Crystal	Symmetry	Functional	Remark	Magnetic moment [μB/formula unit]
hexagonal Mn3Sn	P6_3/mmc	DFT-PBEsol	other calculations of this phase find no net moment	5.00
tetragonal Fe4Ir3Ni	I4/mmm	SOGGA11	not the ground state	8.40
trigonal Rb6Na2Sb2S9	P-3m1	DFT (r2SCAN)	-	0.00
Mg3TiO5	P63/mmc	DFT (r2SCAN)	-	0.00
monoclinic ZnFe2F6	P2_1/c	r2SCAN+U	-	0.00
monoclinic PdHfF8	C2/m	r2SCAN+rVV10	-	0.00
tetragonal Ti4Mo	I4/m	DFT-PBEsol	-	0.00
tetragonal Sr5CdP2F	I4/mcm	DFT (r2SCAN)	-	0.00